Computed values

| Crystal | Space group | System | Functional | Remark | Result |
|---|---|---|---|---|---|
| ZnTe | F-43m | H on Te's site, in the growth that favours it most | r²SCAN+rVV10 with HSE06 band edges | - | formation energy with Fermi level at valence band top (charge +1) 1.74 eV; formation energy with Fermi level at valence band top (charge 0) 3.45 eV; formation energy with Fermi level at valence band top (charge -1) 4.31 eV; formation energy with Fermi level at valence band top (charge -2) 6.03 eV; formation energy with Fermi level at valence band top (charge -3) 8.34 eV |
| Ca3Ga2N4 | C2/c, monoclinic | Ca(Ga), defect formation energy minimized over growth conditions | r²SCAN with HSE06 band edges | further charges may be stable | formation energy with Fermi level at valence band top (charge 0) 2.59 eV; formation energy with Fermi level at valence band top (charge -1) 3.26 eV |